Computed values

With PBEsol, we obtain for Ag3CuIn8 (space group P422) an electronic DOS in a window of about ±0.4 eV centered on the Fermi energy of 0.371 states/eV per atom. With r2SCAN, we obtain for Si substituting for Ge (12-fold site) in LaGe₃ (space group R3̄m, #166) (dopant: Si, 11.1%) an electronic DOS in a window of about ±0.4 eV centered on the Fermi energy of 0.399 states/eV per atom. Calculations on ZrPdTe₄ (space group P3̄m1, #164) with LDA yield an electronic DOS in a window of about ±0.4 eV centered on the Fermi energy of 0.472 states/eV per atom. With r2SCAN, we obtain for LiCu₆Al (space group Amm2, #38) an electronic DOS in a window of about ±0.4 eV centered on the Fermi energy of 0.252 states/eV per atom. Calculations on Cl substituting for O (6-fold site) in Na2MgIrO4 (space group P2/m) (1 in 16) with PBEsol yield an electronic DOS in a window of about ±0.4 eV centered on the Fermi energy of 0.421 states/eV per atom, a spin polarization P close to the Fermi level of -14.03 %, a total magnetization of the cell of 1.449 μ_B and a maximum atom-resolved spin moment of 0.301 μ_B. Calculations on BaNbP₂O₈ (space group C2/m, #12) with WC (remark: doubtful: a missing or small moment may come from starting with too little spin, or none) yield an electronic DOS in a window of about ±0.4 eV centered on the Fermi energy of 0.485 states/eV per atom. With BEEF-vdW, we obtain for V₂Pt₂SSe₇ (space group Pm, #6) an electronic DOS in a window of about ±0.4 eV centered on the Fermi energy of 0.414 states/eV per atom, a spin polarization P close to the Fermi level of 55.27 % and a maximum atom-resolved spin moment of 1.141 μ_B. Calculations on Ta₄ZrNbW₂Co₄ (space group Amm2, #38) ((001) in-plane biaxial strain of +1.5%) with PBEsol yield an electronic DOS in a window of about ±0.4 eV centered on the Fermi energy of 0.938 states/eV per atom, a strain-induced change in total energy of 6.324 meV per atom and an average in-plane stress (tensile positive) of 4.306 GPa. Calculations on a neutral Ge-on-Pd antisite (site 1 of 5) in Pd₁₂Ag₃Ge (space group P4/mmm, #123) (supercell size: 32 atoms) with r2SCAN+SOC yield an electronic DOS in a window of about ±0.4 eV centered on the Fermi energy of 0.753 states/eV per atom. With PBEsol, we obtain for Ag4CuAu3Sb4 (space group I-42m) an electronic DOS in a window of about ±0.4 eV centered on the Fermi energy of 0.306 states/eV per atom. Calculations on a neutral Al-on-Mg antisite in MgInAl (space group I4mm, #107) (supercell size: 27 atoms) with LDA yield an electronic DOS in a window of about ±0.4 eV centered on the Fermi energy of 0.451 states/eV per atom. With optB88-vdW, we obtain for a neutral H interstitial defect in ordered PtS₀.₅Se₁.₅ (space group P3m1, #156) (supercell size: 24 atoms) an electronic DOS in a window of about ±0.4 eV centered on the Fermi energy of 0.211 states/eV per atom.